Within PBEsol+DMFT, V2AlC MAX phase in P63/mmc (+0.75% biaxial strain in the (10-10) plane) is found to have an electronic specific heat coefficient of 7.508 mJ/(mol K²). Experimentally, unstrained V2AlC (MAX phase, P63/mmc) has a Sommerfeld coefficient of 9.08 mJ/(mol K²) (low-temperature heat capacity).

Pd3Sn in R-3m was studied in PBEsol+DMFT, where its electronic specific heat coefficient equals 1.532 mJ/(mol K²).

Ti4Fe5Ga in P4/mmm was studied in PBEsol+DMFT, where its electronic specific heat coefficient equals 9.61 mJ/(mol K²).

RhPtNi2 in P4mm was studied in PBEsol+DMFT, where its electronic specific heat coefficient equals 32.444 mJ/(mol K²).

V4N3 in R-3m was studied in PBEsol+DMFT, where its electronic specific heat coefficient equals 18.032 mJ/(mol K²).

Within PBEsol+DMFT, V4Nb4Mo in I4/mmm is found to have an electronic specific heat coefficient of 37.359 mJ/(mol K²).

Within PBEsol+DMFT, Ni3Ag2In in C2 (at 10 GPa) is found to have an electronic specific heat coefficient of 14.844 mJ/(mol K²).

TaRhNiCu in I-4m2 was studied in PBEsol+DMFT, where its electronic specific heat coefficient equals 4.468 mJ/(mol K²).

Within PBEsol+DMFT, Mn3CoSi in P2_13 is found to have an electronic specific heat coefficient of 79.70 mJ/(mol K²).

Within PBEsol+DMFT, IrCo(10-11) surface in P-3m1 (8.8 Å film) is found to have an electronic specific heat coefficient of 30.88 mJ/(mol K²).

Within PBEsol+DMFT, Cr2Ir in Cmcm is found to have an electronic specific heat coefficient of 10.428 mJ/(mol K²).

Ag2CuInS4 in I-42m (+1.6% biaxial strain in the (001) plane) was studied in PBEsol+DMFT, where its electronic specific heat coefficient equals 17.512 mJ/(mol K²).